Compound; Space group; Functional; Shortest Au–Sb bond length [angstrom]
AuSb3; Cmmm; r2SCAN+rVV10; 2.81